First-principles data

## Nb2Co2Pt (P4/mbm, #127)
r2SCAN meta-GGA results
Co quadrupolar coupling magnitude: 79.1 MHz
highest NQR transition frequency for Co: 16.9 MHz

## SrNi2Sn2 (C2/m)
r2SCAN meta-GGA results
Ni quadrupolar coupling magnitude: 6.79 MHz
highest NQR transition frequency for Ni: 3.68 MHz
electric field gradient (EFG) Vzz at tin nuclei: 18.2 ×10²¹ V/m²
Sn-site field-gradient asymmetry parameter: 0.04

## Cs2RbNpO5 (Immm, #71)
r2SCAN meta-GGA results
Rb quadrupolar coupling magnitude: 24.1 MHz
highest NQR transition frequency for Rb: 12.1 MHz
electric field gradient (EFG) Vzz at neptunium nuclei: -45.1 ×10²¹ V/m²
Np-site field-gradient asymmetry parameter: 0.08

## Ba2Pt2Sb (C2/c, #15)
r2SCAN+rVV10 results
Sb quadrupolar coupling magnitude: 238 MHz
highest NQR transition frequency for Sb: 67.3 MHz

## BaPtBiAs (Cmcm, #63)
r2SCAN+rVV10 results
Bi quadrupolar coupling magnitude: 405 MHz
highest NQR transition frequency for Bi: 67.3 MHz
electric field gradient (EFG) Vzz at arsenic nuclei: 24.6 ×10²¹ V/m²
As-site field-gradient asymmetry parameter: 0.47
As quadrupolar coupling magnitude: 185 MHz
highest NQR transition frequency for As: 95.7 MHz

## Mg2Cu3Ga4 (Fmmm)
r2SCAN meta-GGA results
Ga quadrupolar coupling magnitude: 28.2 MHz
highest NQR transition frequency for Ga: 15.3 MHz

## MgZn2Ga5 (Immm)
r2SCAN meta-GGA results
Zn quadrupolar coupling magnitude: 8.31 MHz
highest NQR transition frequency for Zn: 2.29 MHz

## Zr3PdPt2In2Al (Amm2, #38)
r2SCAN meta-GGA results
In quadrupolar coupling magnitude: 97.0 MHz
highest NQR transition frequency for In: 14.8 MHz
electric field gradient (EFG) Vzz at aluminum nuclei: 0.47 ×10²¹ V/m²
Al-site field-gradient asymmetry parameter: 0.48
Al quadrupolar coupling magnitude: 1.66 MHz
highest NQR transition frequency for Al: 0.477 MHz

## LaMg5Ga2 (Immm, #71)
r2SCAN meta-GGA results
Ga quadrupolar coupling magnitude: 5.57 MHz
highest NQR transition frequency for Ga: 2.79 MHz

## RbCrV2O7 (P2/c, #13)
r2SCAN+U results
Cr quadrupolar coupling magnitude: 10.4 MHz
highest NQR transition frequency for Cr: 5.91 MHz
electric field gradient (EFG) Vzz at vanadium nuclei: -3.96 ×10²¹ V/m²
V-site field-gradient asymmetry parameter: 0.33
V quadrupolar coupling magnitude: 4.98 MHz
highest NQR transition frequency for V: 1.05 MHz

## La2Pd6Cu (C2/m, #12)
r2SCAN meta-GGA results
Cu quadrupolar coupling magnitude: 24.0 MHz
highest NQR transition frequency for Cu: 12.2 MHz

## HfIrGa2 (Cmcm)
r2SCAN meta-GGA results
Ga quadrupolar coupling magnitude: 15.8 MHz
highest NQR transition frequency for Ga: 7.94 MHz